Calculated properties

r2SCAN+rVV10 predicts that Y4SnBiN (space group Cmcm) has a field gradient Vzz (Sn) of -4.20 ×10²¹ V/m², a field gradient's asymmetry (Sn) of 0.06, a field gradient Vzz (Bi) of -8.46 ×10²¹ V/m², a field gradient's asymmetry (Bi) of 0.13, a quadrupole coupling size (Bi) of 86.3 MHz and a highest NQR line (Bi) of 14.4 MHz.
r2SCAN gives monoclinic Sr₂Ir(OH)₈ (space group P2₁/c, no. 14) (remark: without LO-TO splitting) a highest zone-center phonon frequency of 3761 cm⁻¹.
r2SCAN gives orthorhombic Mo₃PbO₈ (space group Immm, no. 71) a volume of 12.6 Å³ per atom.
r2SCAN+rVV10 predicts that PbIn2Br6 (space group R3) has an energy above hull of 30 meV/atom, a cohesive energy of 2.86 eV/atom, a density of 5.25 g/cm³ and a formation energy with spin-orbit coupling of -0.903 eV/atom.
r2SCAN gives Ge-III a mean Bader charge (Ge) of 0.00 e.
r2SCAN gives hexagonal La₂Si₃O₉ (space group P6₃/m, no. 176) a highest polar longitudinal frequency of 1088 cm-1.
r2SCAN+rVV10 gives SrPdBi2 (space group Cmcm) a unscreened plasma energy of free electrons of 3.98 eV, a least unscreened plasma energy over polarisations of 2.39 eV, a lowest plasmon of 10.40 eV, a plasmonic quality −ε1/ε2 at 633 nm of 0.21, a sunlight absorbed by an opaque piece of 43 % and a daylight through a 10 nm film of 40 %.
r2SCAN gives tetragonal Sc₅Mg₂Rh₂Ga (space group P4/mbm, no. 127) a field gradient Vzz (Mg) of -0.55 ×10²¹ V/m², a field gradient's asymmetry (Mg) of 0.82, a quadrupole coupling size (Mg) of 2.65 MHz, a highest NQR line (Mg) of 0.723 MHz, a field gradient Vzz (Rh) of 6.74 ×10²¹ V/m² and a field gradient's asymmetry (Rh) of 0.78.
r2SCAN with HSE06 band edges gives Nd on Zn's site in ZnV2O6 (space group Pbcn) a unpaired electrons outside 4f shells (charge +1) of 0.00 and a unpaired electrons outside 4f shells (charge 0) of 1.
r2SCAN+rVV10 predicts that monoclinic Ag₂Ga₂TeSe₃ (space group C2, no. 5) has a density of 5.79 g/cm³, an energy above competing phases of 12 meV/atom and a cohesive energy of 3.33 eV/atom.
r2SCAN + spin-orbit coupling predicts that orthorhombic LaYCoCu (space group Amm2, no. 38) has a spin magnetisation of 0.06 T.
r2SCAN+SOC gives the neutral v_{Mo} defect in hexagonal Nb₂MoN₃ (space group P-6m2, no. 187) (calculated in a cell of 48 atoms) a density of states within about 0.4 eV of the Fermi level of 0.315 states/eV per atom.
r2SCAN+rVV10 predicts that hexagonal BaPdBi (space group P-6m2, no. 187) has a unscreened plasma energy of free electrons of 4.02 eV, a least unscreened plasma energy over polarisations of 1.99 eV, a lowest plasmon of 1.61 eV, a width of clear window above plasmon of 0.00 eV, a sunlight absorbed by an opaque piece of 53 % and a daylight through a 10 nm film of 44 %.
HSE06 predicts that InGa4AlN6 (space group P3m1) has a theoretical band gap of 2.24 eV.
r2SCAN predicts that orthorhombic NiRh₃As₂ (space group Ibam, no. 72) has a plasma frequency of 3.31 eV, a rms Fermi velocity of 3.67 ×10⁵ m/s, a resistivity times mean free path of 16.9 ×10⁻¹⁶ Ω m², a lowest plasma frequency of 3.19 eV, a highest plasma frequency of 3.51 eV and a resistivity times mean free path along best axis of 15.8 ×10⁻¹⁶ Ω m².
r2SCAN predicts that hexagonal LaNi₃Si₂ (space group P6₃/mmc, no. 194) has an elastic constant (C11) of 207 GPa, an elastic constant (C12) of 153 GPa, an elastic constant (C13) of 75.1 GPa, an elastic constant (C33) of 207 GPa and an elastic constant (C44) of 54.0 GPa.
r2SCAN predicts that hexagonal La₃NiRh₂Sn₃ (space group P-62m, no. 189) has a bulk modulus of 95 GPa.
r2SCAN + spin-orbit coupling gives electrons in BaAlF5 (space group P212121) a Seebeck coefficient at 900 K (doping 1e+18 per cm³) of -547 μV/K, a Seebeck coefficient at 900 K (doping 1e+19 per cm³) of -350 μV/K and a Seebeck coefficient at 900 K (doping 1e+20 per cm³) of -166 μV/K.
r2SCAN+rVV10 predicts that tetragonal AgCuInGaTe₄ (space group I-4, no. 82) (remark: without LO-TO splitting) has a highest zone-center phonon frequency of 204 cm⁻¹.
PBEsol gives orthorhombic YRhB₄ (space group Pbam, no. 55) an electron phonon coupling lambda of 0.41, a three lowest branches share of lambda of 4 %, a superconducting temperature of 0.86 K, a superconducting temperature anisotropic of 1.0 K, a superconducting temperature by McMillan's formula of 1.0 K and a superconducting temperature by Allen and Dynes formula of 1.0 K.
r2SCAN+rVV10 gives the (01-18) surface of Pb3Te4 (space group R-3m) (remark: perhaps lowered by a distortion) a surface energy of 0.32 J/m².
MS-PBEl predicts that MoWTi2Si4 (space group Pmm2) (remark: doubtful: it includes the strain energy of another functional's geometry) has a formation energy of -0.27 eV per atom.
r2SCAN + spin-orbit coupling predicts that C12H12Cl4N2Pd (space group P-1) has a r2SCAN gap with the coupling of 1.29 eV.
r2SCAN + spin-orbit coupling predicts that electron carriers in orthorhombic Cd₂ZnS₃ (space group Imm2, no. 44) has a Seebeck coefficient at 600 K (doping 1e+18 per cm³) of -359 μV/K, a Seebeck coefficient at 600 K (doping 1e+19 per cm³) of -175 μV/K and a Seebeck coefficient at 600 K (doping 1e+20 per cm³) of -55 μV/K.
r2SCAN predicts that orthorhombic YMnGa₄ (space group Cmcm, no. 63) has a nearest neighbours (Mn–Ga) of 2.49 Å, a nearest neighbours (Ga–Ga) of 2.57 Å and a nearest neighbours (Y–Ga) of 2.96 Å.
r2SCAN predicts that the neutral v_{Gd} defect in hexagonal GdScO₃ (space group P6₃cm, no. 185) (Gd-rich) has a formation energy of 14.08 eV.
r2SCAN predicts that tetragonal WPtCu (space group P4/nmm, no. 129) (+2% biaxial strain parallel to (110)) has a lowest optical phonon at the zone centre (negative if imaginary) of 49.03 cm⁻¹.
r2SCAN gives tetragonal Ba₂Pt₄AgZn₃ (space group P-4m2, no. 115) a nearest neighbours (Pt–Zn) of 2.54 Å, a nearest neighbours (Pt–Ag) of 2.72 Å and a nearest neighbours (Ba–Pt) of 3.30 Å.
SG4 gives hexagonal RhSn (space group P6₃/mmc, no. 194) a lowest optical phonon at the zone centre (negative if imaginary) of 150.5 cm⁻¹.
optB88-vdW gives Pb substituting for In (next to 1 In and 3 S) in In3GaSeS3 (space group Pm) (1 in 12) (remark: doubtful: it includes the strain energy of another functional's geometry) a substitution energy of 1.05 eV.
r2SCAN gives trigonal PbGaTeO₆ (space group P-31c, no. 163) a colour CIELAB (L*) of 46, a colour CIELAB (a*) of 2, a colour CIELAB (b*) of -5 and a colour CIELAB (C*) of 5.
r2SCAN+rVV10 gives a disordered solid solution of Si₀.₀₆₁Sn₀.₉₃₉Se₂ (space group P-3m1, no. 164) a volume of 26.1 Å³ per atom.